DFT results

r²SCAN run on cubic AlRuO3 [Pm-3m, no. 221] (remark: doubtful) finished: reflectance (589 nm) = 62.98 %, index of refraction n for 589 nm light = 1.278, k at 589 nm = 2.936
PBEsol run on cubic CdO [Pm-3n, no. 223], neutral missing cadmium atom, 24 atoms/cell finished: reflectance (589 nm) = 9.583 %, index of refraction n for 589 nm light = 1.713, k at 589 nm = 0.467, index of refraction n for 193 nm light = 1.682, k at 193 nm = 0.536
r²SCAN run on monoclinic InBiSb2S3Te3 [Pm, no. 6] finished: reflectance (589 nm) = 53.84 %, index of refraction n for 589 nm light = 5.049, k at 589 nm = 2.676, index of refraction n for 193 nm light = 1.180, k at 193 nm = 1.499